{"formula": "NbPd6Zn", "sg": "P4/mmm", "xc": "r2SCAN", "D(E) averaged from about 0.4 eV below to about 0.4 eV above EF [states/eV per atom]": 0.467}
{"formula": "ordered W1.5Mo1.5Al", "sg": "Pmm2", "case": "vanadium atom occupying a tungsten lattice site (site 1 of 2), substituted fraction x = 1/12", "xc": "HSE03", "D(E) averaged from about 0.4 eV below to about 0.4 eV above EF [states/eV per atom]": 0.350}
{"formula": "Li2MgY3S6", "sg": "C2/m", "xc": "HSE06", "D(E) averaged from about 0.4 eV below to about 0.4 eV above EF [states/eV per atom]": 0.207}
{"formula": "Y5Sc3", "sg": "P4mm", "case": "neutral scandium vacancy (next to 6 Sc and 6 Y), 32-atom supercell", "xc": "HSEsol", "D(E) averaged from about 0.4 eV below to about 0.4 eV above EF [states/eV per atom]": 1.417}
{"formula": "Sc2MoAlGa2", "sg": "C2/m", "xc": "r2SCAN-L", "D(E) averaged from about 0.4 eV below to about 0.4 eV above EF [states/eV per atom]": 0.683, "enthalpy of mixing ΔH_mix from the R-3m end members Sc2MoAl3 and Sc2MoGa3 [meV per atom]": -5.977}
{"formula": "Ta2Co3Al3", "sg": "P-4m2", "case": "gallium atom occupying a cobalt lattice site (next to 4 Al, 4 Co and 4 Ta), substituted fraction x = 1/12", "xc": "PBEsol", "remark": "doubtful", "D(E) averaged from about 0.4 eV below to about 0.4 eV above EF [states/eV per atom]": 0.874, "spin polarisation in the vicinity of the Fermi level [%]": -1.75, "M_tot per cell [Bohr magnetons]": 1.246, "maximum local spin moment [Bohr magnetons]": 0.954}
{"formula": "TiWSi2O8", "sg": "Imm2", "case": "1 + 1 superlattice", "xc": "LDA", "D(E) averaged from about 0.4 eV below to about 0.4 eV above EF [states/eV per atom]": 0.353, "maximum local spin moment [Bohr magnetons]": 0.169, "spin polarisation in the vicinity of the Fermi level [%]": 9.27}
{"formula": "ScPd", "sg": "Pm-3m", "case": "neutral O interstitial, 32-atom cell", "xc": "HSE06", "D(E) averaged from about 0.4 eV below to about 0.4 eV above EF [states/eV per atom]": 0.484}
{"formula": "Ti4CoCu8Al3", "sg": "P4/mmm", "case": "at 12 GPa", "xc": "r2SCAN", "D(E) averaged from about 0.4 eV below to about 0.4 eV above EF [states/eV per atom]": 0.531, "spin polarisation in the vicinity of the Fermi level [%]": 2.54, "maximum local spin moment [Bohr magnetons]": 1.711}
{"formula": "Sn7Ge5", "sg": "Cm", "xc": "r2SCAN", "D(E) averaged from about 0.4 eV below to about 0.4 eV above EF [states/eV per atom]": 0.370}
{"formula": "Fe2P-type Pt2Ge", "xc": "HSE06", "D(E) averaged from about 0.4 eV below to about 0.4 eV above EF [states/eV per atom]": 0.171}
{"formula": "Ga2SbS", "sg": "C2/m", "xc": "r2SCAN", "D(E) averaged from about 0.4 eV below to about 0.4 eV above EF [states/eV per atom]": 0.351, "maximum zone-centre vibrational frequency of the computational cell [1/cm]": 190.2}